Simulation summary

compound & space group & system & functional & remark & result \\
\hline
ErPtSb & F-43m & holes & r²SCAN+SOC & The undoped crystal's own electrons and holes change the coefficient by 10 μV/K or more up to 10¹⁸ per cm³ at 300 K, up to 10¹⁹ at 600 K and up to 10¹⁹ at 900 K, and the second set's often at heavier doping and lower temperature too. Those values hang on the gap, and on giving electrons and holes the same relaxation time. In the DFT code and without spin-orbit coupling, HSE06 gives these bands a gap of 0.67 eV & Seebeck coefficient at 900 K (doping 1e+18 per cm³) 30 μV/K; Seebeck coefficient at 900 K (doping 1e+19 per cm³) 154 μV/K; Seebeck coefficient at 900 K (doping 1e+20 per cm³) 151 μV/K \\
Ba2InSbO6 & Fm-3m & N on O's site & HSE06 hybrid DFT & - & transition level above valence band (+1/0) 1.22 eV; transition level below conduction band (+1/0) 1.40 eV; transition level above valence band (0/-1) 2.27 eV; transition level below conduction band (0/-1) 0.35 eV \\
CuIn5Se8 & P-42m & absolute temperature 300 K & r²SCAN+rVV10 & - & cubic forces at classical thermal displacements percent of harmonic 20; four phonon percent of heat carrying phonons scattering 17; tunnelling percent of conductivity 3 \\
Cu3NbSeS3 & R3m & - & r2SCAN meta-GGA & signs depend on the cell's orientation & electrons' part of the Pockels coefficient (r33) -0.83 pm/V; electrons' part of the Pockels coefficient (r13) 0.74 pm/V; electrons' part of the Pockels coefficient (r51) 0.73 pm/V; electrons' part of the Pockels coefficient (r22) 0.53 pm/V \\
YBiO3 & R3c & Fe_Y center & r²SCAN with HSE06 band edges & further charges may be stable & zero phonon line (hole capture at charge -1) 2.96 eV; relaxation energy (hole capture at charge -1) 1.50 eV; mean phonon energy (hole capture at charge -1) 35 meV; lower bound on the Huang Rhys factor (hole capture at charge -1) 43.2; emission peak if radiative (hole capture at charge -1) 1.46 eV \\
Mg3ZnSe2Te2 & R3m & - & r2SCAN meta-GGA & - & volume 29 Å³ per atom \\
SrZnHf2N4 & Cmcm & hole-type charge carriers & HSE06+SOC & - & Seebeck coefficient at 600 K (doping 1e+18 per cm³) 636 μV/K; Seebeck coefficient at 600 K (doping 1e+19 per cm³) 441 μV/K; Seebeck coefficient at 600 K (doping 1e+20 per cm³) 270 μV/K; Seebeck coefficient at 600 K (doping 1e+21 per cm³) 136 μV/K \\
HfIn3 & I4/mmm & - & r2SCAN meta-GGA & - & states at Fermi level with spin-orbit coupling 0.30 per eV per atom \\